Simulation summary

Within DFT (r2SCAN), Au5CdAl2 (Immm) is found to have a mean interband ε2 from 800 to 2500 nm of 38.

Within DFT (r2SCAN), Hf2TiIr3 (Immm, orthorhombic) is found to have a mean interband ε2 from 800 to 2500 nm of 30.

Ti3PtC2 (P63/mmc) was studied in DFT (r2SCAN), where its mean interband ε2 from 800 to 2500 nm equals 31.

Pd5Au2Te (I4/mmm, tetragonal) was studied in DFT (r2SCAN), where its mean interband ε2 from 800 to 2500 nm equals 33.

Within DFT (r2SCAN), Sr3Pd2Ag7 (R-3m, rhombohedral) is found to have a mean interband ε2 from 800 to 2500 nm of 34.

Within DFT (r2SCAN), VMnAl (P4/nmm, tetragonal) is found to have a mean interband ε2 from 800 to 2500 nm of 30.

Sc6AlAs2 (P-62m, hexagonal) was studied in DFT (r2SCAN), where its mean interband ε2 from 800 to 2500 nm equals 21.

Within DFT (r2SCAN), Ba2MgSn7 (P-4m2, tetragonal) is found to have a mean interband ε2 from 800 to 2500 nm of 37.